PBEsol predicts that ZnCd2Se3 (P3m1) has an enthalpy of formation of -0.6 eV per atom.

r2SCAN gives MnAu2Sn (Fm-3m, cubic) an enthalpy of formation of -0.1 eV per atom.

PBEsol predicts that Ba4BiTe2Br (I4/mmm, tetragonal) has an enthalpy of formation of -1.7 eV per atom.

MACE-MPA-0 (machine-learned potential) predicts that Zr3NbO8 (Pmm2, orthorhombic) has an enthalpy of formation of -3.2 eV per atom.